[r2SCAN+rVV10 shifted to the HSE06 gap] Bi2PdF8 [C2/m]: refractive index at 38° from [001] at a wavelength of 589 nm = 1.79, n(589 nm) at 25° from the a axis = 1.87, n (E ∥ b, λ = 589 nm) = 1.95
[r2SCAN shifted to the HSE06 gap] K2LiTiP2 [Ibam]: na(589 nm) = 2.64, n (E ∥ b, λ = 589 nm) = 2.49, refractive index at 589 nm for light polarized along c = 3.15
[r2SCAN shifted to the HSE06 gap] CaSO3 (calcium sulfite) [P21/c]: n(589 nm) at 7° from the a axis = 1.70, n (E ∥ b, λ = 589 nm) = 1.78, n (λ = 589 nm, E nearly ⊥ ab) = 1.81
[r2SCAN shifted to the HSE06 gap] Cs2KMg2H7 [I4/mmm]: RI at 589 nm (polarization ⊥ c) = 1.88, refractive index at 589 nm for light polarized along c = 1.86
[r2SCAN+rVV10 shifted to the HSE06 gap] C16H8O3 [P-1]: n(589 nm) at 25° from the b axis = 1.54, refractive index at 8° from [001] at a wavelength of 589 nm = 2.00, n(589 nm) at 31° from the a axis = 2.90
[r2SCAN+rVV10 shifted to the HSE06 gap] C12H11BrN2O2 [P-1]: n(589 nm) at 21° from the b axis = 1.54, refractive index n at 589 nm for polarisation normal to (100) = 1.84, refractive index at 29° from [001] at a wavelength of 589 nm = 2.29
[r2SCAN+U shifted to the HSE06 gap] SnV(PO4)2 [P21/m]: n(589 nm) at 35° from the a axis = 1.77, refractive index at 34° from [001] at a wavelength of 589 nm = 1.76, n(589 nm) at 9° from the b axis = 1.91
[r2SCAN+U shifted to the HSE06 gap] Fe10OF19 [Amm2]: na(589 nm) = 1.64, n (E ∥ b, λ = 589 nm) = 1.60, refractive index at 589 nm for light polarized along c = 1.71
[r2SCAN shifted to the HSE06 gap] Dy3CuSiS7 [P63]: RI at 589 nm (polarization ⊥ c) = 2.75, refractive index at 589 nm for light polarized along c = 2.65
[r2SCAN+rVV10 shifted to the HSE06 gap] RbK2MnS4 [I-42m]: RI at 589 nm (polarization ⊥ c) = 3.11, refractive index at 589 nm for light polarized along c = 2.52
[r2SCAN+rVV10 shifted to the HSE06 gap] Sc2I3Br [C2/m]: n (E ∥ b, λ = 589 nm) = 1.70, refractive index at 56° from [001] at a wavelength of 589 nm = 2.41, n(589 nm) at 20° from the a axis = 2.70
[r2SCAN+rVV10 shifted to the HSE06 gap] C16H20F12O4 [P-1]: refractive index at 47° from [001] at a wavelength of 589 nm = 1.49, n(589 nm) at 32° from the b axis = 1.50, n(589 nm) at 38° from the a axis = 1.52
[r2SCAN shifted to the HSE06 gap] Ba2BiTcO6 [I4/m]: RI at 589 nm (polarization ⊥ c) = 2.80, refractive index at 589 nm for light polarized along c = 2.74
[r2SCAN+rVV10 shifted to the HSE06 gap] NaClF6 [C2/m]: n(589 nm) at 31° from the a axis = 1.87, n (E ∥ b, λ = 589 nm) = 1.94, refractive index at 43° from [001] at a wavelength of 589 nm = 1.97
[r2SCAN+rVV10 shifted to the HSE06 gap] GeSeS [P21/c]: n(589 nm) at 33° from the a axis = 2.54, n (E ∥ b, λ = 589 nm) = 2.67, refractive index at 43° from [001] at a wavelength of 589 nm = 2.67
[r2SCAN+rVV10 shifted to the HSE06 gap] TlUTe2Br [P21/m]: n(589 nm) at 26° from the a axis = 2.71, refractive index at 10° from [001] at a wavelength of 589 nm = 2.96, n (E ∥ b, λ = 589 nm) = 3.42
[r2SCAN+rVV10 shifted to the HSE06 gap] C16H15F3N2S [P-1]: n(589 nm) at 15° from the b axis = 1.62, n(589 nm) at 34° from the a axis = 1.85, refractive index at 43° from [001] at a wavelength of 589 nm = 1.99
[r2SCAN+U shifted to the HSE06 gap] Li2NiO2 [Immm]: na(589 nm) = 2.08, n (E ∥ b, λ = 589 nm) = 1.89, refractive index at 589 nm for light polarized along c = 1.99
[r2SCAN shifted to the HSE06 gap] Na5Tb4Si4O16F [I-4]: RI at 589 nm (polarization ⊥ c) = 1.72, refractive index at 589 nm for light polarized along c = 1.71
[r2SCAN shifted to the HSE06 gap] Hf(P2S6)2 [I41/a]: RI at 589 nm (polarization ⊥ c) = 2.43, refractive index at 589 nm for light polarized along c = 2.73
[r2SCAN shifted to the HSE06 gap] Na3Sc2NpSe6 [C2/m]: n(589 nm, E ⊥ ab) = 2.47, na(589 nm) = 3.02, n (E ∥ b, λ = 589 nm) = 3.37
[r2SCAN+rVV10 shifted to the HSE06 gap] Na4BaBi2 [R-3m]: RI at 589 nm (polarization ⊥ c) = 4.90, refractive index at 589 nm for light polarized along c = 3.69
[r2SCAN+rVV10 shifted to the HSE06 gap] Bi3TeCl7 [P3m1]: RI at 589 nm (polarization ⊥ c) = 2.46, refractive index at 589 nm for light polarized along c = 2.36
[r2SCAN+rVV10 shifted to the HSE06 gap] RbNpCl4 [C2/c]: refractive index at 589 nm for light polarized along c = 0.59, refractive index n at 589 nm for polarisation normal to (100) = 1.76, n (E ∥ b, λ = 589 nm) = 1.77
[r2SCAN shifted to the HSE06 gap] Rb2NaNbOF5 [I4mm]: RI at 589 nm (polarization ⊥ c) = 1.51, refractive index at 589 nm for light polarized along c = 1.62
[r2SCAN+rVV10 shifted to the HSE06 gap] CsCuPS4 [I4/mcm]: RI at 589 nm (polarization ⊥ c) = 1.88, refractive index at 589 nm for light polarized along c = 2.73
[r2SCAN+rVV10 shifted to the HSE06 gap] BiAsO3 [P21/c]: refractive index at 51° from [001] at a wavelength of 589 nm = 2.29, n(589 nm) at 14° from the a axis = 2.32, n (E ∥ b, λ = 589 nm) = 2.33
[r2SCAN+rVV10 shifted to the HSE06 gap] 3R-NbS2 [R3m]: RI at 589 nm (polarization ⊥ c) = 3.05, refractive index at 589 nm for light polarized along c = 2.42
[r2SCAN shifted to the HSE06 gap] TmAgSe2 [P212121]: na(589 nm) = 2.91, n (E ∥ b, λ = 589 nm) = 3.02, refractive index at 589 nm for light polarized along c = 2.99
[r2SCAN shifted to the HSE06 gap with spin–orbit coupling] K4US5 [I4]: RI at 589 nm (polarization ⊥ c) = 2.46, refractive index at 589 nm for light polarized along c = 2.34
[r2SCAN+rVV10 shifted to the HSE06 gap] GdErCl6 [C2]: n(589 nm, E ⊥ ab) = 1.70, na(589 nm) = 1.73, n (E ∥ b, λ = 589 nm) = 1.74
[r2SCAN+rVV10 shifted to the HSE06 gap] Pr2(C2O4)3·6H2O [P-1]: n(589 nm) at 47° from the a axis = 1.59, n(589 nm) at 43° from the b axis = 1.64, refractive index at 33° from [001] at a wavelength of 589 nm = 1.64